First-principles data

| crystal | symmetry | system | method | remark | result |
|---|---|---|---|---|---|
| melt-quenched amorphous Zn0.64Sn0.29Ga0.07O1.325 | - | - | r2SCAN+rVV10 | a learned potential made the glass | high-frequency relative permittivity (ε∞) 4.21; zero-frequency dielectric constant 14.9 |
| GaVS2 | P-6m2 | - | r2SCAN | - | Ga 4s projected DOS at the Fermi level (states/eV per Ga atom) 0.24; Ga 4p projected DOS at the Fermi level (states/eV per Ga atom) 0.15; V 3d projected DOS at the Fermi level (states/eV per V atom) 0.88; S 3p projected DOS at the Fermi level (states/eV per S atom) 0.15 |
| BaMgO2 | P3121 | - | r2SCAN | - | V/N 17.0 A^3/atom |
| arsenopyrite-type RhSb2 | - | - | r2SCAN | - | Rh 4d electron count per atom (filled states) 8.4; barycentre of the filled part of the Rh 4d band referenced to the valence band edge Ev -3.06 eV; Sb 5s electron count per atom (filled states) 1.7; barycentre of the filled part of the Sb 5s band referenced to the valence band edge Ev -9.60 eV; Sb 5p electron count per atom (filled states) 3.2; barycentre of the filled part of the Sb 5p band referenced to the valence band edge Ev -3.38 eV |
| MgNiIrAl | F-43m | - | r2SCAN | - | Ni 3d electron count per atom (filled states) 9.0; normalized first moment of the occupied Ni 3d projected density of states about EF -2.17 eV; Ir 5d electron count per atom (filled states) 8.5; normalized first moment of the occupied Ir 5d projected density of states about EF -3.12 eV; Al 3p electron count per atom (filled states) 2.6; normalized first moment of the occupied Al 3p projected density of states about EF -4.11 eV |
| SrCaSi | Pnma | Ca vacancy, in the growth that favours it most | r2SCAN with HSE06 band edges | further charges may be stable | midgap formation energy 1.83 eV |
| Ta2Al3 | Fdd2 | - | r2SCAN | - | real part of the dielectric function at 633 nm 5.8; Im(ε) at 633 nm 18 |
| Pt6AgAuZn4 | I4/mmm | - | r2SCAN | - | density of states N(E) averaged over approximately EF ± 0.4 eV 0.289 states/eV per atom |